r2SCAN + SOC predicts that monoclinic LiCdInSe3 (space group Cm) has a split-off energy Δso of 0.37 eV, a spin-orbit-induced spin splitting in the valence band of 0.00 meV, a linear-in-k valence-band spin-splitting parameter of 0.11 eV Å and a spin splitting of the conduction band of 0.00 meV.